Simulation summary

monoclinic Ba3SrSc2Ta2O12 in P21/m by DFT (r2SCAN) → unit cell volume 551.2 Å³, number of atoms in the cell 40, volume per atom 13.78 Å³